Simulation summary

Within r2SCAN+U, Fe2O6Pt in Pnnm is found to have a states at the Fermi level of 0.32 per eV per atom.
Within r2SCAN, Ag5Y4Zr in P4/mmm is found to have a field gradient Vzz (Zr) of 3.15 ×10²¹ V/m², a field gradient's asymmetry (Zr) of 0.00, a quadrupole coupling size (Zr) of 13.4 MHz and a highest NQR line (Zr) of 4.02 MHz.
Within SCAN, NiAuAl4 in P3m1 (on the lattice of NiCuAl4) (remark: doubtful) is found to have a density of states within about 0.2 eV of the Fermi level of 0.282 states/eV per atom.
Within r2SCAN, Rh4ZnSi2 in P4/mmm is found to have a calculated band gap of 0.00 eV.
Within r2SCAN, Fe3Mn in P-6m2 is found to have a unscreened plasma energy of free electrons of 6.23 eV, a least unscreened plasma energy over polarisations of 6.06 eV, a plasmonic quality −ε1/ε2 at 633 nm of 0.08, a sunlight absorbed by an opaque piece of 37 % and a daylight through a 10 nm film of 24 %.
Au2SiSrTe4 in I222 was studied in r2SCAN shifted to the HSE06 gap with spin–orbit coupling, where its calculated onset above band gap equals 1.10 eV, its onset of direct absorption at 10 per μm equals 2.14 eV, its direct absorption at 589 nm equals 8.8 per μm and its efficiency of an ideal solar cell 0.5 μm thick by direct absorption equals 6.2 %.
Within r2SCAN, Co4InSc5 in P4/mmm is found to have a unscreened plasma energy of free electrons of 3.75 eV, a least unscreened plasma energy over polarisations of 2.97 eV, a lowest plasmon of 13.35 eV, a sunlight absorbed by an opaque piece of 50 %, a daylight through a 10 nm film of 26 % and a width of hyperbolic range of 0.00 eV.
CuNbRu2 in P4/mmm was studied in r2SCAN, where its states at the Fermi level per eV per atom of its element (Nb 4d) equals 0.32, its states at the Fermi level per eV per atom of its element (Ru 4d) equals 1.26 and its states at the Fermi level per eV per atom of its element (Cu 3d) equals 0.27.
C substituting for N (4-fold site) in NaN3 in R-3m (1 in 39) was studied in PBEsol, where its calculated widest gap near the Fermi level equals 3.219 eV and its calculated gap between filled and empty levels equals 0.000 eV.
Within r2SCAN+rVV10, As3Cd2I in C2/c is found to have an energy above hull of 0.0 meV/atom, a cohesive energy of 2.51 eV/atom, a density of 6.00 g/cm³ and a formation energy with spin-orbit coupling of -0.289 eV/atom.
Within r2SCAN, Ag2Au15Ca2 in R-3m is found to have an interband ε2 (3 eV) of 7.7 and an interband ε2 (5 eV) of 4.9.
AgAuSn2 in P4/mmm was studied in r2SCAN, where its density of states within about 0.2 eV of the Fermi level equals 0.405 states/eV per atom.